Calculated properties

r2SCAN+U run on CaLaCrTaO6 in Pc finished: total spin moment = 0.00 μB/formula unit
DFT-r2SCAN run on MgRuGa2 in P21/c finished: total spin moment = 0.00 μB/formula unit
DFT-r2SCAN run on Pt2Cu in Pnma finished: total spin moment = 0.00 μB/formula unit
r2SCAN+U run on LiPdCrF6 in P-31c finished: total spin moment = 1.00 μB/formula unit
PBE+D3(BJ) run on WReSe4 in P-6m2 finished: total spin moment = 0.38 μB/formula unit
DFT-r2SCAN run on Ca2PtIn8 in P4/mmm finished: total spin moment = 0.00 μB/formula unit
optB88-vdW run on TlCdCrCl6 in P312 (remark: another spin order may be lower) finished: total spin moment = 3.00 μB/formula unit
HSE06+D3 run on hexagonal ZIS in P63mc finished: total spin moment = 0.00 μB/formula unit
r2SCAN+U run on UV2O6 in P-31m finished: total spin moment = 4.00 μB/formula unit
DFT-r2SCAN run on Sc6CoNi2 in Immm finished: total spin moment = 0.00 μB/formula unit
r2SCAN+U run on Li4CrF7 in F-43m finished: total spin moment = 3.0 μB/formula unit
r2SCAN+rVV10 run on Ba4Sb2IBr in R-3m finished: total spin moment = 0.00 μB/formula unit
DFT-r2SCAN run on PbBe4TiO7 in P63mc finished: total spin moment = 0.00 μB/formula unit
DFT-HSE06 run on Ca2ZnNiRu in Cm (remark: another spin order may be lower) finished: total spin moment = 1.15 μB/formula unit
AM05 run on Mo3Co3Ru2 in Pmm2 (remark: another spin order may be lower) finished: total spin moment = 2.62 μB/formula unit
DFT-r2SCAN run on CaHf2ZrN4 in P21/m finished: total spin moment = 0.00 μB/formula unit
r2SCAN+rVV10 run on Ag2InRhF8 in P2 finished: total spin moment = 0.00 μB/formula unit
DFT-r2SCAN run on LiTaSiO5 in C2/c finished: total spin moment = 0.00 μB/formula unit
DFT-r2SCAN run on Th4PS3 in Pm-3m finished: total spin moment = 0.00 μB/formula unit
DFT-r2SCAN run on V4GaC3 in P63/mmc finished: total spin moment = 0.00 μB/formula unit
DFT-r2SCAN run on La7Ni16 in I-42m finished: total spin moment = 0.00 μB/formula unit
DFT-PBEsol run on MgCr5Se8 in F-43m finished: total spin moment = 16.00 μB/formula unit
DFT-r2SCAN run on BaIn2 in P6/mmm finished: total spin moment = 0.00 μB/formula unit
DFT-PBEsol run on ThHfN2 in R-3m finished: total spin moment = 0.00 μB/formula unit